compound & space group & theory & linear specific heat coefficient at the r2SCAN level [mJ/(mol K²)] \\
\hline
Ni$_2$BaP$_2$ & No. 139 & r2SCAN with the coupling to phonons & 12.74 \\
SnY$_3$N$_2$ & No. 194 & r2SCAN with the coupling to phonons & 3.51 \\
AlPtTm$_4$ & No. 216 & r2SCAN with the coupling to phonons & 21.35 \\
RuNiEr & No. 74 & r2SCAN with the coupling to phonons & 9.87 \\
ε-Ag3Sn & Pmmn & r2SCAN with the coupling to phonons & 3.25 \\
Nb3As2Te2 & P-3m1 & r2SCAN with the coupling to phonons & 15.06 \\
Nd2Pt3Sn5 & Cmc21 & r2SCAN with the coupling to phonons & 9.43 \\